When AlB2-type HfB2 [P6/mmm] is calculated with LAK, the unit-cell volume (Z = 1) is 30.04 Å³.
When monoclinic Ge$_4$VW [C2/m, no. 12] is calculated with r2SCAN, the unit-cell volume is 177.2 Å³ and the number of formula units Z is 2.
We ran r2SCAN on tetragonal CaK$_2$RhSi [P4/nmm, no. 129] and found that its unit-cell volume (10 atoms) is 390.8 Å³ and its volume per atom is 39.08 Å³.
When orthorhombic AsNi$_2$Si [Pbca, no. 61] is calculated with r2SCAN, the unit-cell volume is 420.8 Å³ and the number of formula units Z is 8.
When tetragonal BrClNa$_2$ [P4/mmm, no. 123] is calculated with PBE, the unit-cell volume (4 atoms) is 101.9 Å³.
We ran r2SCAN+rVV10 on cubic Br$_3$Ce$_3$Ga [Pm$\bar{3}$m, no. 221] and found that its unit-cell volume (Z = 1) is 220.8 Å³.
We ran PBE on monoclinic Al$_4$W [Cm, no. 8] and found that its unit-cell volume is 485.7 Å³ and its number of atoms in the cell is 30.
We ran LDA on rhombohedral zinc cyanamide [R$\bar{3}$m, no. 166] and found that its unit-cell volume (hexagonal axes) is 122.2 Å³, its number of formula units Z is 3 and its volume per atom is 10.18 Å³.
We ran SevenNet-0 (machine-learned potential) on Ga2Al3PBi4 [R3m] and found that its unit-cell volume (hexagonal axes) is 910.7 Å³, its number of formula units Z is 3 and its volume per atom is 30.36 Å³.
We ran vdW-DF2 on SnGeSi2O8 [C2] and found that its unit-cell volume (24 atoms) is 363.5 Å³.
When hexagonal C$_6$ReY$_3$ [P6$_3$/m, no. 176] is calculated with r2SCAN, the unit-cell volume (Z = 2) is 326.4 Å³.
When tetragonal AlAu$_2$BSe$_4$ [I$\bar{4}$, no. 82] is calculated with LDA, the unit-cell volume (Z = 2) is 329.0 Å³.
When Bi2AlGaO6 [Cm] is calculated with SevenNet-0 (machine-learned potential), the unit-cell volume is 261.4 Å³ and the number of formula units Z is 2.
When triclinic Co$_3$La$_2$O$_9$Sr [P1, no. 1] is calculated with r2SCAN+U, the unit-cell volume is 340.8 Å³ and the number of atoms in the cell is 30.
When monoclinic F$_8$GeSc$_2$ [Cc, no. 9] is calculated with r2SCAN+rVV10, the unit-cell volume (44 atoms) is 693.0 Å³.
We ran r2SCAN on cubic GeLiPdZn [F$\bar{4}$3m, no. 216] and found that its unit-cell volume is 226.1 Å³, its number of formula units Z is 4 and its volume per atom is 14.13 Å³.
When orthorhombic AsGa$_4$P$_3$ [Pmm2, no. 25] is calculated with LDA, the unit-cell volume (8 atoms) is 161.7 Å³.
When MnFe3Ni12 [P4/mmm] is calculated with r2SCAN+rVV10, the unit-cell volume (16 atoms) is 173.1 Å³ and the volume per atom is 10.82 Å³.
When GaB2P3 [Imm2] is calculated with HSE06, the unit-cell volume is 168.6 Å³, the number of atoms in the cell is 12 and the volume per atom is 14.05 Å³.
When Sr4Sn11MoO16 [P1] is calculated with r2SCAN, the unit-cell volume (32 atoms) is 595.5 Å³.
When orthorhombic Al$_2$Ba [Imma, no. 74] is calculated with PBE, the unit-cell volume (Z = 4) is 326.5 Å³.
When rhombohedral AlLa$_2$Rh$_3$ [R$\bar{3}$m, no. 166] is calculated with r2SCAN, the unit-cell volume (hexagonal axes) is 345.1 Å³ and the number of formula units Z is 3.
We ran r2SCAN on tetragonal Ni$_3$Sn [I4/mmm, no. 139] and found that its unit-cell volume (8 atoms) is 100.5 Å³.
We ran optB88-vdW on HfFeB [P-62m] and found that its unit-cell volume is 106.6 Å³, its number of atoms in the cell is 9 and its volume per atom is 11.85 Å³.
When hexagonal Ag$_3$Mg [P6$_3$/mmc, no. 194] is calculated with r2SCAN, the unit-cell volume is 139.6 Å³ and the number of atoms in the cell is 8.
We ran r2SCAN+U on Sr2YUO6 [P21/c] and found that its unit-cell volume (20 atoms) is 307.2 Å³.
We ran PBEsol+D3(BJ) on fcc barium metal and found that its unit-cell volume (4 atoms) is 206.9 Å³.
When Sr2AgGa [Amm2] is calculated with LDA, the unit-cell volume (8 atoms) is 230.5 Å³.
When wurtzite InN [P63mc] is calculated with MACE-MPA-0 (a learned potential that was trained on PBE), at its own relaxed structure and not DFT's, the unit-cell volume is 64.68 Å³ and the number of atoms in the cell is 4.
We ran r2SCAN on Cu3Ga [Pmmn] and found that its unit-cell volume is 97.04 Å³, its number of atoms in the cell is 8 and its volume per atom is 12.13 Å³.
When triclinic Ca$_3$MoO$_5$ [P1, no. 1] is calculated with r2SCAN+U, the unit-cell volume (9 atoms) is 126.2 Å³.
When TiWCo3Al3 [P-4m2] is calculated with PET-OMat-S (machine-learned potential), the unit-cell volume (Z = 1) is 106.6 Å³.